According to optB86b-vdW, MgAgTlCl₆ (P312, trigonal) has a unit cell volume (Z = 1) of 221.8 Å³.

At the PET-OMat-S (machine-learned potential) level, PbRuTaLi (F4̄3m, cubic) shows a unit cell volume (16 atoms) of 264.9 Å³ and a volume per atom of 16.56 Å³.